Computed values

ilmenite-type TlSbO3 (space group R-3) | r²SCAN+rVV10 | G 26.0 GPa | E 65.0 GPa | Poisson ratio (ν) 0.25 | crystal density 7.21 g cm⁻³ | K 25.7 GPa | universal elastic anisotropy (AU) 3.7
orthorhombic Ca2Ni2In (space group Immm) | r2SCAN meta-GGA | G 26.9 GPa | E 70.6 GPa | Poisson ratio (ν) 0.31 | crystal density 4.99 g cm⁻³ | K 60.1 GPa | universal elastic anisotropy (AU) 0.39
orthorhombic C7H6CuN4 (space group Cmcm) | r²SCAN+rVV10 | G 9.4 GPa | E 25.1 GPa | Poisson ratio (ν) 0.34 | crystal density 1.84 g cm⁻³ | K 21.4 GPa | universal elastic anisotropy (AU) 4.4
orthorhombic Sr2YBiCu2O7 (space group Ima2) | r2SCAN meta-GGA | G 58.9 GPa | E 151 GPa | Poisson ratio (ν) 0.28 | crystal density 6.60 g cm⁻³ | K 111 GPa | universal elastic anisotropy (AU) 0.49